Simulation summary

amorphous Fe0.6B0.29Mo0.11 alloy | DFT (r2SCAN) (remark: a learned potential made the glass) | ρ: 7.549 g cm⁻³ | average coordination number: 11.895 | average bond length d_avg: 2.451 angstrom | formation energy per atom: 0.017 eV/atom
KAlSe2 [I4/mcm], (301) slab | DFT (r2SCAN) | surface energy per unit area: 0.3 J m-2
ordered In0.25Al0.75As [Amm2] | DFT (r2SCAN) | lowest zone-centre optic mode frequency (negative when imaginary): 54.71 cm⁻¹ | directionally averaged lattice thermal conductivity κ_L at 300 K: 29.51 W/(m·K) | directionally averaged lattice thermal conductivity at 300 K without isotope scattering: 29.56 W/(m·K)
C8H7BrO [Cc] | r2SCAN+rVV10 | ω_max: 3203 cm⁻¹ | mean phonon frequency: 1104 cm⁻¹ | first-moment Debye temperature: 2118 K | largest phonon band gap: 1319 cm⁻¹ | zero-point vibrational energy (ZPVE): 205.3 meV per atom | constant-volume specific heat (Cv, 298 K): 0.829 J/g·K
CaMn2Cl6 [C2/m] | hybrid DFT (HSE06) | calculated direct band gap: 5.29 eV
NaAgSr2Cl6 [R3] | hybrid DFT (HSE06) | calculated E_gap: 5.1 eV
Na4Ca4AsP3 [P-43m] | HLE16 | average high-frequency dielectric constant: 4.944 | static refractive index n(0) averaged over directions: 2.223 | birefringence n_∥ − n_⊥ relative to the optic axis: 0.000
CrRuP [Pnma] | r2SCAN shifted to the HSE06 gap | static index of refraction (electronic only): 5.39 | high-frequency dielectric constant ε_∞: 29.0 | RI at 589 nm: 4.84 | static electronic birefringence: 0.669 | birefringence Δn at 589 nm: 0.569 | energy at which direct absorption first reaches 1 per micrometre: 0.51 eV
MgCuZn [Imma] | DFT (r2SCAN) | absolute value of the nuclear quadrupole coupling constant of copper: 17.5 MHz | highest pure quadrupole resonance frequency of copper: 8.77 MHz | electric field gradient V_zz at Zn: -4.81 ×10²¹ V/m² | Zn quadrupolar asymmetry parameter η_Q: 0.23 | absolute value of the nuclear quadrupole coupling constant of zinc: 14.2 MHz | highest pure quadrupole resonance frequency of zinc: 4.21 MHz
FeScF6 [R-3] | r2SCAN+U | elastic modulus c11: 50.6 GPa | elastic modulus c12: -27.7 GPa | elastic modulus c13: 15.9 GPa | elastic modulus c33: 82.0 GPa | elastic modulus c44: 44.1 GPa | elastic modulus c14: -22.2 GPa
CsRbCdH4 [Cmcm] | DFT (r2SCAN) | V/N: 24 Å3/atom
LuZnNO [P4/mmm] | DFT (r2SCAN) | formation energy: -1.8 eV/atom
Mg2Pd3O8 [C2/m] | DFT (r2SCAN) | highest LO frequency of the IR-active modes: 710 cm⁻¹
YZr3 [Cmcm] | DFT (r2SCAN) | elastic modulus c11: 136 GPa | elastic modulus c12: 45.1 GPa | elastic modulus c13: 46.8 GPa | elastic modulus c22: 138 GPa | elastic modulus c23: 47.9 GPa | elastic modulus c33: 146 GPa
Sc3OsZn2 [Cmmm] | DFT (r2SCAN) | minimum scandium–osmium bond distance d_min: 2.74 angstrom | minimum scandium–zinc bond distance d_min: 2.84 angstrom
MgBeTe2 [I-42d] | hybrid DFT (HSE06) | calculated E_gap: 2.9 eV
LaIr4B4 [P42/n] | rev-vdW-DF2 (remark: doubtful: it includes the strain energy of another functional's geometry) | formation energy: -0.5 eV/atom
Zn5HgSSe5 [R3] | hybrid DFT (HSE06) | V/N: 24 Å3/atom
Ti7VC2N6 [P1], neutral titanium vacancy (Vac_Ti) (site 7 of 7), 32-atom cell, from the pure elements | DFT (PBEsol) | formation enthalpy: 5.5 eV
erbium tantalate [C2/c] | DFT (r2SCAN) | G: 81 GPa | Young modulus: 209 GPa
Ba3Pt7Au2 [R-3m] | DFT (r2SCAN) | elastic modulus c11: 184 GPa | elastic modulus c12: 97.2 GPa | elastic modulus c13: 87.4 GPa | elastic modulus c33: 209 GPa | elastic modulus c44: 40.0 GPa | elastic modulus c14: 4.3 GPa
Cu2SnSeS2 [Cmc21] | r2SCAN + spin-orbit coupling (remark: The undoped crystal's own electrons and holes change the coefficient by 10 μV/K or more up to 10¹⁹ per cm³ at 300 K, up to 10²⁰ at 600 K and up to 10²⁰ at 900 K, and the second set's often at heavier doping and lower temperature too. Those values, of which some even have their sign reversed, hang on the gap, and on giving electrons and holes the same relaxation time. r2SCAN usually makes a gap too narrow. HSE06 gives these bands a gap of 0.60 eV) | σ_cc/τ at zero doping and T = 300 K: 0.92 ×10¹⁸ per Ω m s | σ_cc/τ at zero doping and T = 600 K: 2.5 ×10¹⁸ per Ω m s | σ_cc/τ at zero doping and T = 900 K: 4.7 ×10¹⁸ per Ω m s
ThSe2I2 [C2/m] | r2SCAN+rVV10 | band-gap shift per unit pressure: -133 meV/GPa | calculated dE_g/d ln V: 1.70 eV | calculated hydrostatic deformation potential of the lowest direct gap (dE/d ln V): 1.64 eV | B: 12.8 GPa
Rb4In4Po3Te [Cm] | BEEF-vdW (remark: doubtful: it includes the strain energy of another functional's geometry) | formation energy: -0.6 eV/atom